DFT results

## CrSiTeO7 (P21)
r2SCAN+rVV10 results
volume of the conventional unit cell (Z = 2): 239.4 Å³

## CoMnN2 (R3m)
DFT (r2SCAN) results
unit cell volume (hexagonal axes, Z = 3): 123.0 Å³

## Mo4Nb2W3 (P-3m1)
PET-MAD-S 1.6 (machine-learned potential) results
unit cell volume: 146.2 Å³
number of formula units Z: 1

## CsTh2I5 (P-1)
r2SCANh results
unit cell volume: 724.2 Å³
number of formula units Z: 2
volume per atom: 45.26 Å³